crystal; space group; method; result
Pd3Pt12Cu; P4/mmm; DFT (r2SCAN); "resistivity times mean free path along worst axis 8.72 ×10⁻¹⁶ Ω m²; spin polarisation of current 5 %"
Pd2Pt3Cu2; C2/m; DFT (r2SCAN); resistivity times mean free path along worst axis 16.8 ×10⁻¹⁶ Ω m²
Ga3NiTa2; #194; DFT (r2SCAN); resistivity times mean free path along worst axis 33.8 ×10⁻¹⁶ Ω m²
Be3Ni2Co; #65; DFT (r2SCAN); resistivity times mean free path along worst axis 14.5 ×10⁻¹⁶ Ω m²
Sr2Ba; #71; DFT (r2SCAN); resistivity times mean free path along worst axis 56.1 ×10⁻¹⁶ Ω m²
Au2Pd6Hf; #12; DFT (r2SCAN); resistivity times mean free path along worst axis 25.1 ×10⁻¹⁶ Ω m²
La4NS3; I4/mmm; DFT (r2SCAN); resistivity times mean free path along worst axis 19.2 ×10⁻¹⁶ Ω m²
Nb3S4; #164; r²SCAN+rVV10; resistivity times mean free path along worst axis 155 ×10⁻¹⁶ Ω m²
NiIr3; Imm2; DFT (r2SCAN); "resistivity times mean free path along worst axis 9.24 ×10⁻¹⁶ Ω m²; spin polarisation of current 3 %"
Al2CaSi2; #194; DFT (r2SCAN); resistivity times mean free path along worst axis 67.0 ×10⁻¹⁶ Ω m²
Nb2S; #12; DFT (r2SCAN); resistivity times mean free path along worst axis 24.8 ×10⁻¹⁶ Ω m²
Pt8Y2P; #38; DFT (r2SCAN); resistivity times mean free path along worst axis 24.3 ×10⁻¹⁶ Ω m²
Al5Ag5SrBa; #38; DFT (r2SCAN); resistivity times mean free path along worst axis 29.9 ×10⁻¹⁶ Ω m²
Ba3Sr7; Amm2; DFT (r2SCAN); resistivity times mean free path along worst axis 169 ×10⁻¹⁶ Ω m²
BaRhAuBi2; P21/m; r²SCAN+rVV10; resistivity times mean free path along worst axis 35.6 ×10⁻¹⁶ Ω m²
Al3Ir; #194; DFT (r2SCAN); resistivity times mean free path along worst axis 34.5 ×10⁻¹⁶ Ω m²
Cu5Pd4; #71; DFT (r2SCAN); resistivity times mean free path along worst axis 12.7 ×10⁻¹⁶ Ω m²
Ga4Ag4Ca3; #71; DFT (r2SCAN); resistivity times mean free path along worst axis 17.7 ×10⁻¹⁶ Ω m²
Bi5NiBa2; #107; r²SCAN+rVV10; resistivity times mean free path along worst axis 35.5 ×10⁻¹⁶ Ω m²
Ga2Mg4Y; #65; DFT (r2SCAN); resistivity times mean free path along worst axis 16.3 ×10⁻¹⁶ Ω m²
PtPdSrBa; #38; DFT (r2SCAN); resistivity times mean free path along worst axis 496 ×10⁻¹⁶ Ω m²
TaGdSi; #129; DFT (r2SCAN); "resistivity times mean free path along worst axis 84.5 ×10⁻¹⁶ Ω m²; spin polarisation of current 24 %"
Pd8Hf2P; #71; DFT (r2SCAN); resistivity times mean free path along worst axis 59.0 ×10⁻¹⁶ Ω m²
Zn2Pt3Ti; #123; DFT (r2SCAN); resistivity times mean free path along worst axis 15.8 ×10⁻¹⁶ Ω m²